DFT results

Hg5 S2 Se3 (R3m) by r²SCAN => volume of the conventional unit cell (hexagonal axes) 843.4 Å³, number of atoms in the cell 30